Computed values

hybrid DFT (HSE06) gives IrCuAl2 (space group Cmme) a unit cell volume (16 atoms) of 212.9 Å³.
DFT (PBEsol) predicts that hexagonal CaPt₅ (space group P6/mmm, #191) has a unit cell volume (Z = 1) of 106.9 Å³.
PET-OMAD-S (machine-learned potential) gives trigonal PbCd₂SeTe₂ (space group P3m1, #156) a unit cell volume of 425.2 Å³ and a number of formula units Z of 2.
DFT (PBEsol) gives In4AsSb3 (space group Pmm2) a unit cell volume of 263.6 Å³ and a number of formula units Z of 1.
DFT (r2SCAN) gives monoclinic AlGaO₃ a unit cell volume of 201.0 Å³ and a number of atoms in the cell of 20.
DFT (r2SCAN) gives monoclinic KH₂N (space group Cm, #8) a unit cell volume (Z = 2) of 109.7 Å³ and a volume per atom of 13.71 Å³.
PBE+D3(BJ) predicts that monoclinic MgGeO₂ (space group P2₁/m, #11) has a unit cell volume of 110.6 Å³ and a number of atoms in the cell of 8.
BEEF-vdW predicts that Mg4PdAl (space group I422) has a unit cell volume (12 atoms) of 240.5 Å³.
DFT (r2SCAN) predicts that hexagonal CuGa₃O₅ (space group P6₃mc, #186) has a unit cell volume of 194.2 Å³ and a number of formula units Z of 2.
r2SCAN+U predicts that tetragonal Co₂FeF₆ (space group P4₂/mnm, #136) has a unit cell volume of 213.5 Å³, a number of atoms in the cell of 18 and a volume per atom of 11.86 Å³.
DFT (r2SCAN) gives tetragonal Ca₄Ir (space group I4₁/amd, #141) a unit cell volume of 671.8 Å³, a number of atoms in the cell of 20 and a volume per atom of 33.59 Å³.
PET-OMat-S (machine-learned potential) gives monoclinic Si₈C₇Ge (space group Pm, #6) a unit cell volume of 184.7 Å³ and a number of formula units Z of 1.
MACE-MPA-0 (machine-learned potential) gives tetragonal LaSnO (space group P4/nmm, #129) a unit cell volume of 138.3 Å³ and a number of atoms in the cell of 6.
hybrid DFT (HSE06) gives rhombohedral KO₃At (space group R3c, #161) a unit cell volume (hexagonal axes, 30 atoms) of 511.3 Å³.
DFT (PBE) predicts that rhombohedral RuCo₂IrSi₈ (space group R3m, #160) has a unit cell volume (hexagonal axes, 36 atoms) of 506.7 Å³.
DFT (r2SCAN) predicts that tetragonal Er₂AsO₂ (space group I4/mmm, #139) has a unit cell volume of 177.7 Å³, a number of formula units Z of 2 and a volume per atom of 17.77 Å³.
DFT (r2SCAN) gives cubic ZrNbCr₄ (space group F-43m, #216) a unit cell volume (24 atoms) of 344.2 Å³.
DFT (r2SCAN) predicts that OsGa2 (space group Fddd) has a unit cell volume (24 atoms) of 339.3 Å³ and a volume per atom of 14.14 Å³.
PET-MAD-S 1.6 (machine-learned potential) gives hexagonal germanium carbide (space group P-6m2, #187) a unit cell volume (8 atoms) of 96.54 Å³ and a volume per atom of 12.07 Å³.
r2SCAN+rVV10 predicts that monoclinic Ba₂YS₃ (space group C2/m, #12) has a unit cell volume of 664.8 Å³, a number of formula units Z of 4 and a volume per atom of 27.70 Å³.
PBE+D3(BJ) predicts that trigonal Zr₂SSe₃ (space group P3m1, #156) has a unit cell volume (6 atoms) of 142.4 Å³ and a volume per atom of 23.73 Å³.
PET-OMat-S (machine-learned potential) gives rhombohedral Ti₂VC₂ (space group R-3m, #166) a unit cell volume (hexagonal axes) of 172.2 Å³, a number of formula units Z of 3 and a volume per atom of 11.48 Å³.
DFT (PBEsol) gives Ba3ZnCdSb4 (space group Cm) a unit cell volume (18 atoms) of 593.0 Å³.
MACE-MPA-0 (machine-learned potential) predicts that rhombohedral AlGa₃Te₆ (space group R-3, #148) has a unit cell volume (hexagonal axes) of 820.6 Å³ and a number of formula units Z of 3.